DFT results

PET-OMat-S (machine-learned potential) gives Zn₅S₄Se (space group R3m, #160) a volume of the conventional unit cell (hexagonal axes) of 625.9 Å³ and a number of formula units Z of 3. DFT-PBEsol predicts that CsHgInI6 (space group P312) has a volume of the conventional unit cell (9 atoms) of 428.8 Å³ and a volume per atom of 47.65 Å³. DFT (r2SCAN) predicts that LaLi₂Te₂ (space group P3̄m1, #164) has a volume of the conventional unit cell (5 atoms) of 137.2 Å³. r²SCANh gives Hf₆YbO₁₀N₂ (space group P1, #1) a volume of the conventional unit cell of 231.2 Å³ and a number of formula units Z of 1.